First-principles data

[r²SCAN+rVV10 with HSE06 band edges] Mg2Al2Se5 in P-3m1, Mg on Al's site, in the growth that favours it most (remark: further charges may be stable): defect formation enthalpy with the Fermi energy at midgap = -0.33 eV
[r²SCAN with HSE06 band edges] B-Ta₂O₅, chlorine atom occupying an oxygen lattice site (ClO), site 4e at 0 0.1 0.25, in the growth that favours it most (remark: further charges may be stable): defect formation enthalpy with the Fermi energy at midgap = -0.09 eV
[r²SCAN with HSE06 band edges] YMgInS4 in Imma, S vacancy, site 8h at 0 0.02 0.25, in the growth that favours it most (remark: further charges may be stable): defect formation enthalpy with the Fermi energy at midgap = 0.24 eV
[r²SCAN+rVV10 with HSE06 band edges] ScPSe₃S in P1̄, nitrogen atom occupying a selenium lattice site (NSe), site 2i at 0.12 0.54 0.79, in the growth that favours it most: defect formation enthalpy with the Fermi energy at midgap = 1.58 eV
[r²SCAN with HSE06 band edges] ZnMo2O7 in P21, Cl on O's site, site 2a at 0.25 0.79 0.41, in the growth that favours it most: defect formation enthalpy with the Fermi energy at midgap = 1.03 eV
[r²SCAN+rVV10 with HSE06 band edges] Cd4Se3S in Pmn21, interstitial H, in the growth that favours it most (remark: further charges may be stable): defect formation enthalpy with the Fermi energy at midgap = 1.30 eV
[r²SCAN+rVV10 with HSE06 band edges] Zr2Se3S in Pmn21, Se vacancy, site 2a at 0 0.75 0.37, in the growth that favours it most (remark: further charges may be stable): defect formation enthalpy with the Fermi energy at midgap = 1.61 eV
[r²SCAN+rVV10 with HSE06 band edges] Cu₂HgGeTe₂Se₂ in C2, nitrogen atom occupying a selenium lattice site (NSe), in the growth that favours it most: defect formation enthalpy with the Fermi energy at midgap = 2.65 eV
[r²SCAN+rVV10 with HSE06 band edges] HgCd₂Se₂S in Cmc2₁, fluorine atom occupying a sulfur lattice site (FS), in the growth that favours it most (remark: further charges may be stable): defect formation enthalpy with the Fermi energy at midgap = 0.54 eV
[r²SCAN with HSE06 band edges] K₆Si₂O₇ in P2₁/c, hydrogen interstitial (Hᵢ), in the growth that favours it most: defect formation enthalpy with the Fermi energy at midgap = 1.32 eV
[r²SCAN+rVV10 with HSE06 band edges] 2H-WS₂, zirconium atom occupying a tungsten lattice site (ZrW), in the growth that favours it most (remark: further charges may be stable): defect formation enthalpy with the Fermi energy at midgap = 1.14 eV
[r²SCAN with HSE06 band edges] CaMg₃SiN₄ in I4₁/a, carbon atom occupying a nitrogen lattice site (CN), site 16f at 0.05 0.43 0.7, in the growth that favours it most: defect formation enthalpy with the Fermi energy at midgap = 1.57 eV
[r²SCAN with HSE06 band edges] Cu₂ScInO₄ in P3̄m1, scandium antisite on the copper site (ScCu), in the growth that favours it most (remark: further charges may be stable): defect formation enthalpy with the Fermi energy at midgap = 3.79 eV
[r²SCAN with HSE06 band edges] BaSi₂P₂ in P4₂mc, nitrogen atom occupying a phosphorus lattice site (NP), in the growth that favours it most: defect formation enthalpy with the Fermi energy at midgap = 1.53 eV
[r²SCAN with HSE06 band edges] Rb₂ZnH₄ in Pnma, indium atom occupying a zinc lattice site (InZn), in equilibrium with the phases into which the crystal would decompose: defect formation enthalpy with the Fermi energy at midgap = 1.17 eV
[r²SCAN with HSE06 band edges] AgBi₃O₂(PO₄)₂ in P1, oxygen self-interstitial (Oᵢ), in equilibrium with the phases into which the crystal would decompose: defect formation enthalpy with the Fermi energy at midgap = 1.49 eV